Calculated properties

We ran r2SCAN meta-GGA on Ga2CoLa5 in No. 55 and found that its interband imaginary permittivity ε″ at 0.5 eV is 77, its interband imaginary permittivity ε″ at 0.75 eV is 55, its interband imaginary permittivity ε″ at 1 eV is 38, its interband imaginary permittivity ε″ at 1.25 eV is 34, its interband imaginary permittivity ε″ at 1.5 eV is 25 and its interband imaginary permittivity ε″ at 2 eV is 21.
When Zn5Ti3 in No. 139 is calculated with r2SCAN meta-GGA, the interband imaginary permittivity ε″ at 3 eV is 12 and the interband imaginary permittivity ε″ at 5 eV is 11.
When Zr3NiIrPtAl3 in P-6 is calculated with r2SCAN meta-GGA, the interband imaginary permittivity ε″ at 3 eV is 15 and the interband imaginary permittivity ε″ at 5 eV is 11.
We ran r2SCAN meta-GGA on PtRh3Sr2 in No. 166 and found that its interband imaginary permittivity ε″ at 3 eV is 9.2 and its interband imaginary permittivity ε″ at 5 eV is 6.0.
We ran r2SCAN meta-GGA on Co3LaSi7 in No. 167 and found that its interband imaginary permittivity ε″ at 3 eV is 23 and its interband imaginary permittivity ε″ at 5 eV is 18.
We ran r2SCAN meta-GGA on PtPd5Hf2 in No. 55 and found that its interband imaginary permittivity ε″ at 0.5 eV is 2.7, its interband imaginary permittivity ε″ at 0.75 eV is 2.2, its interband imaginary permittivity ε″ at 1 eV is 5.3, its interband imaginary permittivity ε″ at 1.25 eV is 10, its interband imaginary permittivity ε″ at 1.5 eV is 14 and its interband imaginary permittivity ε″ at 2 eV is 31.
When GaPd8 in No. 139 is calculated with r2SCAN meta-GGA, the interband imaginary permittivity ε″ at 0.5 eV is 103, the interband imaginary permittivity ε″ at 0.75 eV is 51, the interband imaginary permittivity ε″ at 1 eV is 35, the interband imaginary permittivity ε″ at 1.25 eV is 28, the interband imaginary permittivity ε″ at 1.5 eV is 23 and the interband imaginary permittivity ε″ at 2 eV is 18.
When CuNdSi in No. 194 is calculated with r2SCAN meta-GGA, the interband imaginary permittivity ε″ at 3 eV is 9.1 and the interband imaginary permittivity ε″ at 5 eV is 10.
We ran r2SCAN meta-GGA on IrInSb in F-43m and found that its interband imaginary permittivity ε″ at 3 eV is 9.9 and its interband imaginary permittivity ε″ at 5 eV is 8.3.
We ran r2SCAN meta-GGA on TiV4Ga in Cmmm and found that its interband imaginary permittivity ε″ at 3 eV is 25 and its interband imaginary permittivity ε″ at 5 eV is 9.6.
When Cu2TiZrGe4 in No. 99 is calculated with r2SCAN meta-GGA, the interband imaginary permittivity ε″ at 3 eV is 18 and the interband imaginary permittivity ε″ at 5 eV is 11.
We ran r2SCAN meta-GGA on CuPd5Ni4 in No. 123 and found that its interband imaginary permittivity ε″ at 0.5 eV is 76, its interband imaginary permittivity ε″ at 0.75 eV is 42, its interband imaginary permittivity ε″ at 1 eV is 35, its interband imaginary permittivity ε″ at 1.25 eV is 34, its interband imaginary permittivity ε″ at 1.5 eV is 29 and its interband imaginary permittivity ε″ at 2 eV is 17.
We ran r2SCAN meta-GGA on Zn2Au3Cu2 in No. 12 and found that its interband imaginary permittivity ε″ at 3 eV is 6.7 and its interband imaginary permittivity ε″ at 5 eV is 5.0.
When Al4NiMg in No. 63 is calculated with r2SCAN meta-GGA, the interband imaginary permittivity ε″ at 3 eV is 16 and the interband imaginary permittivity ε″ at 5 eV is 4.5.
When CuZn4Ga in I4/mcm is calculated with r2SCAN meta-GGA, the interband imaginary permittivity ε″ at 3 eV is 12 and the interband imaginary permittivity ε″ at 5 eV is 3.8.
We ran r2SCAN meta-GGA on PdCa2P2 in No. 12 and found that its interband imaginary permittivity ε″ at 3 eV is 11 and its interband imaginary permittivity ε″ at 5 eV is 7.0.